First-principles data

With r²SCAN, we obtain for Ca2Pd7GaP3 (I-4m2) a width of the hyperbolic frequency range of 0.24 eV and an average interband ε₂ between 800 and 2500 nm of 31.

With r²SCAN, we obtain for Ba3Ag4Al4 (I-43m) an unscreened free-electron (Drude) plasma energy of 2.32 eV, a lowest plasmon energy of 9.89 eV, a Q_LSP (−ε′/ε″) at 633 nm of 0.05, a solar absorptance α_s (opaque) of 44 %, a daylight transmittance of a 10 nm film of 28 % and an average interband ε₂ between 800 and 2500 nm of 33.